Simulation summary

## trigonal La3In2Ga in P-3m1
LDA results
calculated band gap: 0.00 eV